Calculated properties

| Compound | Symmetry | Method | Unit cell volume [Å³] | Number of atoms in the cell | Volume per atom [Å³] |
|---|---|---|---|---|---|
| Ba₃Ga₂O₆ | I4/mmm | DFT (r2SCAN) | 339.7 | 22 | 15.44 |